Computed values

crystal	theory	volume of the unit cell [Å³]	number of atoms in the cell
CrB-type NiB	vdW-DF-cx	63.60	8